DFT results

Formula	Symmetry	Method	Result
In2Al3P4As	R3m	DFT-PBEsol	volume of the unit cell (hexagonal axes) 685.0 Å³; number of formula units Z 3; volume per atom 22.83 Å³
Cu3ZnFe8O16	P1	r2SCAN+U	unit cell volume 298.5 Å³; number of atoms in the cell 28
ordered Ga0.5Al0.5As	P3m1	revTPSS	conventional cell volume 91.59 Å³; number of atoms in the cell 4
Fe2Co3Pd2	C2/m	EAM (force field)	volume of the conventional unit cell 174.4 Å³; number of formula units Z 2; volume per atom 12.46 Å³
orthorhombic YFO	-	revPBE+D3	unit cell volume (20 atoms) 225.2 Å³
GaIn2As2Sb	I-4m2	DFT (LDA)	cell volume (Z = 2) 328.2 Å³; volume per atom 27.35 Å³
Sc6SnSi2Te3	C2/m	OFR2	unit-cell volume (Z = 2) 562.6 Å³
TaWMo2C4	P-6m2	DFT-PBEsol	cell volume V (Z = 1) 96.79 Å³
Y3ScCu4	P4/mmm	hybrid DFT (HSE06)	cell volume 162.5 Å³; number of formula units Z 1
Ba2ZrTaO6	Fm-3m	SG4	unit cell volume (Z = 4) 562.0 Å³
MnPt2Ga2	Pmmn	DFT (r2SCAN)	unit-cell volume (10 atoms) 163.9 Å³
ordered WS1.25Se0.75	Pm	PBE+D3(BJ)	volume of the unit cell 220.1 Å³; number of atoms in the cell 12; volume per atom 18.35 Å³
ordered Hf0.5Zr0.5Ni2	F-43m	SevenNet-l3i5 (machine-learned potential)	cell volume (24 atoms) 334.2 Å³
B2Te5	I4/m	DFT-PBE	unit cell volume (Z = 2) 401.4 Å³
Be2SiCN4	I-42m	DFT (r2SCAN)	volume of the conventional unit cell 114.1 Å³; number of atoms in the cell 16
Mg3Y2Cu2	Cmmm	DFT-PBEsol	cell volume V 304.4 Å³; number of atoms in the cell 14; volume per atom 21.74 Å³
tungsten(IV) telluride	P-6m2	r2SCAN+rVV10	unit cell volume (3 atoms) 84.87 Å³
In2GaAlSb4	Pm	DFT-PBEsol	unit cell volume 256.3 Å³; number of formula units Z 1
USn3	Pm-3m	DFT (r2SCAN)	volume of the conventional unit cell (4 atoms) 102.0 Å³
potassium vanadium trioxide	C2/c	r2SCAN+U	cell volume 678.8 Å³; number of formula units Z 8
Li6S2Se	I4/mmm	DFT (r2SCAN)	unit cell volume 289.8 Å³; number of atoms in the cell 18
smithsonite (zinc(II) carbonate)	R-3c	DFT-PBEsol	cell volume V (hexagonal axes, 30 atoms) 280.5 Å³; volume per atom 9.349 Å³
Sc4YN5	I4/mmm	PET-OMat-S (machine-learned potential)	unit cell volume (Z = 2) 244.7 Å³
HfTa5Sn2	P-4m2	mBEEF	cell volume (Z = 1) 146.9 Å³
LiSnN	R3m	DFT (r2SCAN)	volume of the conventional unit cell (hexagonal axes, Z = 6) 276.7 Å³
orthorhombic potassium metaaluminate	-	DFT (r2SCAN)	cell volume 912.0 Å³; number of formula units Z 16
CeSeCl	P2_1/c	r2SCAN+rVV10	cell volume (12 atoms) 354.6 Å³
VCoB4	P2/m	DFT (r2SCAN)	unit cell volume 182.4 Å³; number of formula units Z 4; volume per atom 7.600 Å³
silver indium ditelluride	I-42d	DFT (LDA)	volume of the unit cell 519.8 Å³; number of formula units Z 4; volume per atom 32.49 Å³
lead polonide	Fm-3m	DFT (r2SCAN)	cell volume V 296.2 Å³; number of atoms in the cell 8; volume per atom 37.03 Å³
Sc2HfAlC	P4/mmm	PET-OMat-S (machine-learned potential)	conventional cell volume (Z = 1) 90.10 Å³
wurtzite CdSe	P63mc	PET-OMat-S (machine-learned potential)	unit cell volume (4 atoms) 119.6 Å³